| Crystal | Space group | Theory | Imaginary part of the dielectric constant due to interband transitions at 3 eV | Imaginary part of the dielectric constant due to interband transitions at 5 eV |
|---|---|---|---|---|
| monoclinic Ba2Pt2Al | C2/c | r2SCAN meta-GGA | 7.0 | 5.9 |